First-principles data

Crystal  Symmetry  Functional  Remark  Result
WTa<sub>2</sub>Ba<sub>4</sub>O<sub>12</sub>  R3m  r2SCAN  signs depend on the cell's orientation  lattice-mediated part of the Pockels coefficient r<sub>51</sub> -3.80 pm/V; lattice-mediated part of the Pockels coefficient r<sub>22</sub> -2.19 pm/V; lattice-mediated part of the Pockels coefficient r<sub>13</sub> -0.68 pm/V; lattice-mediated part of the Pockels coefficient r<sub>33</sub> -0.19 pm/V
Zn2TeSe  I-42d  r²SCAN and r²SCAN+rVV10  signs depend on the cell's orientation  lattice-mediated part of the Pockels coefficient r<sub>63</sub> 0.15 pm/V; lattice-mediated part of the Pockels coefficient r<sub>41</sub> 0.16 pm/V
4H-ZnSe  -  r2SCAN  signs depend on the cell's orientation  lattice-mediated part of the Pockels coefficient r<sub>33</sub> -0.27 pm/V; lattice-mediated part of the Pockels coefficient r<sub>13</sub> 0.17 pm/V; lattice-mediated part of the Pockels coefficient r<sub>51</sub> 0.16 pm/V
Sn<sub>2</sub>Mg<sub>2</sub>AsP<sub>3</sub>  C2  r²SCAN and r²SCAN+rVV10  signs depend on the cell's orientation  lattice-mediated part of the Pockels coefficient r<sub>32</sub> 0.32 pm/V; lattice-mediated part of the Pockels coefficient r<sub>43</sub> 0.44 pm/V; lattice-mediated part of the Pockels coefficient r<sub>12</sub> -0.53 pm/V; lattice-mediated part of the Pockels coefficient r<sub>61</sub> -0.62 pm/V; lattice-mediated part of the Pockels coefficient r<sub>41</sub> 0.33 pm/V; lattice-mediated part of the Pockels coefficient r<sub>52</sub> 0.28 pm/V
ZnCdSe<sub>2</sub>  P3m1  r²SCAN and r²SCAN+rVV10  signs depend on the cell's orientation  lattice-mediated part of the Pockels coefficient r<sub>33</sub> -0.46 pm/V; lattice-mediated part of the Pockels coefficient r<sub>51</sub> 0.39 pm/V; lattice-mediated part of the Pockels coefficient r<sub>13</sub> 0.17 pm/V; lattice-mediated part of the Pockels coefficient r<sub>22</sub> -0.16 pm/V